Formula; Symmetry; Case; Theory; Remark; Surface ionization energy [eV]
orthorhombic GaAl2As3; Cmc21, orthorhombic; (010)-oriented surface, 10.4 Å thick layer; r²SCAN; -; 5.44
orthorhombic CdZnO2; Pna21, orthorhombic; (100)-oriented surface, 5.9 Å thick layer; GGA-PBEsol; -; 5.71
monoclinic MgPb4S4Se; C2/m, monoclinic; (010)-oriented surface, 8.2 Å thick layer; GGA-PBEsol; -; 4.69
monoclinic Ag2GeTe3; Cc, monoclinic; (11-1)-oriented surface, Ag termination above Ag and Te, from the bulk band edges; r²SCAN+rVV10; -; 5.12
Ba5P4; Pnma; (001) surface, ending in 2 Ba over 2 Ba and P, from the bulk band edges; r²SCAN+rVV10; -; 2.06
trigonal Mg2SeS; P3m1, trigonal; (10-10)-oriented surface, MgS termination above MgSe, from the bulk band edges; r²SCAN; -; 6.28
hexagonal Dy2O3; -; (0001)-oriented surface, O termination above Dy, from the bulk band edges; HSE06; 4f levels left out; 7.15
hexagonal Sr4Nb2O9; P63/m, hexagonal; (0001)-oriented surface, half a plane of Sr termination above 3 O, from the bulk band edges; HSE06; -; 4.62